Simulation summary

Formula; Space group; System; Functional; r2SCAN superconducting transition temperature from isotropic Eliashberg theory including any spin-orbit correction [K]
Be3AgCu5Co; P4mm; spin-orbit: if heavy; isotropic Eliashberg theory in r2SCAN; 0.0